Calculated properties

| Formula | Symmetry | Functional | Result |
|---|---|---|---|
| SrSnN₂ (strontium tin nitride) | I4̄2d | mBEEF | unit-cell volume (Z = 4) 278.2 Å³ |
| Pb₂CdCl₆ (lead cadmium chloride) | P3m1 | rev-vdW-DF2 | unit-cell volume (9 atoms) 257.3 Å³ |
| MgSc₂SnO₆ (magnesium scandium tin oxide) | R3 | GGA-PBEsol | unit-cell volume (hexagonal axes, 30 atoms) 343.4 Å³ |
| Ca₄In₂Ga₂P₃N | I4mm | GGA-PBEsol | unit-cell volume (Z = 2) 532.0 Å³ |
| CaBi₂O₆ (calcium bismuth oxide) | P3̄1m | GGA-PBEsol | unit-cell volume (Z = 1) 132.2 Å³ |
| Lu-Fe-Zn compound LuFeZn₄ | F4̄3m | rMS-RPBEl | unit-cell volume (24 atoms) 365.4 Å³ |
| SrMo3O6(PO4)2 | P21/m | r²SCAN+U | unit-cell volume (40 atoms) 530.0 Å³; volume per atom 13.25 Å³ |
| Al3NAs2 | I-4m2 | r²SCAN | unit-cell volume (Z = 2) 212.5 Å³ |